r²SCAN predicts that Ni₇Ir₃ intermetallic (space group C2/m) has a magnitude of m_s(Ni) with SOC of 0.85 μ_B and a total spin magnetization with SOC of 7.56 μB per formula unit.
r2SCAN+rVV10 gives the copper manganese gallium telluride Cu₂MnGaTe₄ (space group I4̄2m) a magnitude of m_s(Mn) with SOC of 4.19 μ_B and a total spin magnetization with SOC of 4.07 μB per formula unit.
r²SCAN gives the chromium manganese iridium silicide CrMnIrSi (space group F4̄3m) a magnitude of m_s(Cr) with SOC of 1.81 μ_B, a magnitude of m_s(Mn) with SOC of 3.48 μ_B, a magnitude of m_s(Ir) with SOC of 0.26 μ_B and a total spin magnetization with SOC of 1.98 μB per formula unit.
r²SCAN predicts that Ti₂CoIr₂CuIn₂ (space group P4̄m2) has a magnitude of m_s(Co) with SOC of 1.67 μ_B.
r²SCAN predicts that NiPd₂Pt intermetallic (space group P4/mmm) has a magnitude of m_s(Ni) with SOC of 1.09 μ_B, a magnitude of m_s(Pd) with SOC of 0.32 μ_B, a magnitude of m_s(Pt) with SOC of 0.17 μ_B and a total spin magnetization with SOC of 1.78 μB per formula unit.
r²SCAN gives CrCu₃Au₁₂ intermetallic (space group P4/mmm) a magnitude of m_s(Cr) with SOC of 3.86 μ_B and a total spin magnetization with SOC of 4.53 μB per formula unit.
r2SCAN+rVV10 predicts that the silver manganese telluride Ag₄MnTe₄ (space group I4̄2m) has a magnitude of m_s(Mn) with SOC of 4.21 μ_B.
r²SCAN predicts that SrCm₂O₄ (space group Cmcm) has a Cm-site μ_spin magnitude (incl. SO coupling) of 6.10 μ_B.
r²SCAN predicts that FeCoPt₂ intermetallic (space group Pmm2) has a magnitude of m_s(Fe) with SOC of 3.31 μ_B, a magnitude of m_s(Co) with SOC of 2.17 μ_B, a magnitude of m_s(Pt) with SOC of 0.42 μ_B and a total spin magnetization with SOC of 6.02 μB per formula unit.
r2SCAN+U+rVV10 predicts that the potassium vanadium iodide K₂VI₅ (space group C2) has a magnitude of m_s(V) with SOC of 2.01 μ_B.
r²SCAN predicts that PbOsO3 (space group Fd-3m) has a magnitude of m_s(Os) with SOC of 0.74 μ_B.
r2SCAN+U predicts that LiNiSnO4 (space group Imma) has a magnitude of m_s(Ni) with SOC of 1.01 μ_B and a total spin magnetization with SOC of 1.00 μB per formula unit.
r²SCAN gives the sodium radium iridium oxide NaRa₂IrO₆ (space group Fm3̄m) a magnitude of m_s(Ir) with SOC of 0.65 μ_B.
r2SCAN+U gives the copper iron americium oxide Cu₃Fe₄AmO₁₂ (space group Im3̄) a magnitude of m_s(Cu) with SOC of 0.14 μ_B, a magnitude of m_s(Fe) with SOC of 3.89 μ_B and a magnitude of m_s(Am) with SOC of 5.11 μ_B.
r2SCAN+rVV10 predicts that the barium gallium americium selenide Ba₂GaAmSe₅ (space group P1̄) has a magnitude of m_s(Am) with SOC of 5.74 μ_B and a total spin magnetization with SOC of 5.85 μB per formula unit.
r2SCAN+U predicts that the thallium manganese zirconium fluoride TlMnZrF₇ (space group Cmcm) has a magnitude of m_s(Mn) with SOC of 4.29 μ_B.
r²SCAN predicts that Cm(HF)(BF4)2F (space group P21/m) has a Cm-site μ_spin magnitude (incl. SO coupling) of 6.18 μ_B.
r²SCAN gives Hf₃Co₈Cu intermetallic (space group R3m) a magnitude of m_s(Hf) with SOC of 0.28 μ_B and a total spin magnetization with SOC of 9.62 μB per formula unit.
r2SCAN+U predicts that BaMn₂CmO₆ (space group P4/mmm) has a magnitude of m_s(Mn) with SOC of 3.09 μ_B, a Cm-site μ_spin magnitude (incl. SO coupling) of 6.46 μ_B and a total spin magnetization with SOC of 0.16 μB per formula unit.
r²SCAN predicts that the sodium uranium molybdenum nitride Na₄U₃MoN₈ (space group R3̄m) has a magnitude of m_s(Mo) with SOC of 1.41 μ_B.
r²SCAN gives Fe₄CoIr intermetallic (space group C2/m) a magnitude of m_s(Fe) with SOC of 3.04 μ_B, a magnitude of m_s(Co) with SOC of 2.02 μ_B, a magnitude of m_s(Ir) with SOC of 0.81 μ_B and a total spin magnetization with SOC of 14.39 μB per formula unit.
r2SCAN+rVV10 predicts that Cs3KNp2Te6 (space group C2/m) has a magnitude of m_s(Np) with SOC of 3.12 μ_B.
r²SCAN gives LaNiIO6 (space group P312) a magnitude of m_s(Ni) with SOC of 1.65 μ_B.
r²SCAN predicts that TiV₂Ir intermetallic (space group P4₂/mmc) has a magnitude of m_s(Ti) with SOC of 0.26 μ_B.
r2SCAN+rVV10 predicts that Cs2NpPuSe4 (space group P2/m) has a magnitude of m_s(Np) with SOC of 3.58 μ_B, a magnitude of m_s(Pu) with SOC of 4.71 μ_B and a total spin magnetization with SOC of 8.73 μB per formula unit.
r²SCAN gives CsRuOsO6 (space group Imma) a magnitude of m_s(Ru) with SOC of 1.13 μ_B and a magnitude of m_s(Os) with SOC of 0.43 μ_B.
r2SCAN+U predicts that the rubidium potassium uranium fluoride Rb₂KUF₆ (space group P2₁/c) has a magnitude of m_s(U) with SOC of 2.38 μ_B and a total spin magnetization with SOC of 2.90 μB per formula unit.
r²SCAN gives FePt3 (space group Cmmm) a magnitude of m_s(Fe) with SOC of 3.43 μ_B, a magnitude of m_s(Pt) with SOC of 0.36 μ_B and a total spin magnetization with SOC of 4.36 μB per formula unit.
r²SCAN gives Li3Y3PaS8 (space group R-3m) a magnitude of m_s(Pa) with SOC of 0.79 μ_B and a total spin magnetization with SOC of 0.93 μB per formula unit.
r2SCAN+U predicts that FeW(PO₄)₂ (space group P2₁/m) has a magnitude of m_s(Fe) with SOC of 3.37 μ_B and a magnitude of m_s(W) with SOC of 0.94 μ_B.
r²SCAN predicts that the tantalum iron germanide TaFeGe (space group P6̄2m) has a magnitude of m_s(Fe) with SOC of 2.26 μ_B.
r²SCAN predicts that Fe2Pt6Au (space group C2/m) has a magnitude of m_s(Fe) with SOC of 3.47 μ_B, a magnitude of m_s(Pt) with SOC of 0.26 μ_B and a total spin magnetization with SOC of 8.30 μB per formula unit.